## CuGeSc in P6̄2m
r2SCAN meta-GGA results
enthalpy of formation: -0.71 eV atom⁻¹

## PdV2S4 in P-1
r2SCAN meta-GGA results
bulk modulus B: 67 GPa

## LaCu5Ag in Pnma
r2SCAN meta-GGA results
V/N: 15.7 Å³/atom

## GeSiSn in C2/m, -2.4% (100) biaxial strain
GFN1-xTB (tight binding) results
V/N: 25.0 Å³/atom

## SSe₂Zn₃ in Cc, for T = 600 K
r2SCAN meta-GGA results
lattice thermal conductivity along the a axis: 6.8 W/mK
b-direction phonon thermal conductivity kph: 6.1 W/mK
c-axis lattice thermal conductivity: 6.7 W/mK

## a-As–Te–Se–S (30 at.% As, 26 at.% Te, 20 at.% Se and 24 at.% S)
r²SCAN+rVV10 results
remark: a learned potential made the glass
specific mass: 4.40 g/cm^3

## GeY₂ in Cmcm
r2SCAN meta-GGA results
ε1 at 633 nm: 8.5
Im(ε) at 633 nm: 17

## TmCuSn in P63/mmc, electrons
r²SCAN+SOC results
remark: The undoped crystal's own electrons and holes change the coefficient by 10 μV/K or more up to 10²¹ per cm³ at 300 K, up to 10²¹ at 600 K and up to 10²¹ at 900 K, and the second set's often at heavier doping and lower temperature too. Those values hang on the overlap, and on giving electrons and holes the same relaxation time. r2SCAN can close a real gap. In the DFT code and without spin-orbit coupling, HSE06 gives these bands no gap
thermopower at 600 K for a doping level of 1e+18 cm⁻³: -4 μV K⁻¹
thermopower at 600 K for a doping level of 1e+19 cm⁻³: -4 μV K⁻¹
thermopower at 600 K for a doping level of 1e+20 cm⁻³: -4 μV K⁻¹
thermopower at 600 K for a doping level of 1e+21 cm⁻³: -4 μV K⁻¹